Ge<sub>2</sub>Bi<sub>2</sub>S<sub>5</sub> (space group P-3m1, no. 164), atomically thin sheet, 1 layer by LDA → cleavage energy E<sub>cl</sub> 0.26 J m⁻²